Formula	Space group	Theory	Remark	Result
HfVO4	Cmmm	MACE-MPA-0 (machine-learned potential)	-	cell volume 139.6 Å³; number of atoms in the cell 12; volume per atom 11.63 Å³
orthorhombic GeO4Ti	Pmn21	rigid-ion Morse (force field)	-	cell volume 119.1 Å³; number of formula units Z 2
monoclinic Nb2PdTa8	C2/m	r²SCAN	-	cell volume 390.1 Å³; number of atoms in the cell 22
Sr2Mg17	R-3m	r2SCAN+rVV10	-	cell volume (hexagonal axes) 1459 Å³; number of atoms in the cell 57
Ti6Al2C	P-62m	MACE-MPA-0 (machine-learned potential)	-	cell volume 134.2 Å³; number of atoms in the cell 9
CoPd2Se4	C2/m	r²SCAN	-	cell volume 256.5 Å³; number of formula units Z 2
TiV5Sb2	P-4m2	r2SCAN+SOC	-	cell volume 121.6 Å³; number of atoms in the cell 8
rhombohedral SSbScTe2	R3m	PBE+D3(BJ)	-	cell volume (hexagonal axes) 407.5 Å³; number of formula units Z 3
trigonal BBrO3Sn2	P321	PBEsol	-	cell volume (Z = 1) 132.3 Å³; volume per atom 18.90 Å³
NaCl-type yttrium bismuthide	-	r2SCAN+SOC	-	cell volume 251.8 Å³; number of formula units Z 4
rhombohedral zinc metasilicate	R-3	r2SCAN+rVV10	-	cell volume (hexagonal axes) 1279 Å³; number of formula units Z 18
tetragonal CNNbTa	P4/mmm	r²SCAN	-	cell volume (4 atoms) 43.76 Å³
tetragonal CuPd2Sn	P4/mmm	r2SCAN+SOC	-	cell volume (Z = 1) 61.39 Å³; volume per atom 15.35 Å³
Nb3Si2	P4/mbm	r²SCAN	-	cell volume (Z = 2) 158.5 Å³
cubic CrCs2I6In	Fm-3m	r²SCAN	not the ground state	cell volume 1729 Å³; number of atoms in the cell 40; volume per atom 43.21 Å³
Li3Sr3Ag	Imm2	r²SCAN	-	cell volume 483.8 Å³; number of formula units Z 2
trigonal lithium potassium sulfate	-	r²SCAN	-	cell volume (14 atoms) 196.8 Å³
NaLiBaSnO4	I-4	SCAN+rVV10	-	cell volume 234.5 Å³; number of formula units Z 2
Ca2Pd2Ag	Immm	r²SCAN	-	cell volume (Z = 2) 218.0 Å³
MoP2O6(P2O7)	P212121	r²SCAN	-	cell volume 945.4 Å³; number of formula units Z 4
α-sodium tetraborate	-	r²SCAN	-	cell volume (Z = 4) 584.0 Å³
rhombohedral Ba3CaCd8Sr4	R3m	PBEsol	-	cell volume (hexagonal axes) 1826 Å³; number of formula units Z 3
trigonal GeSSe3Sn	P3m1	r2SCAN+D3(BJ)	-	cell volume 142.8 Å³; number of formula units Z 1
cubic perovskite cesium copper trichloride	-	PBE+D3	-	cell volume 122.8 Å³; number of formula units Z 1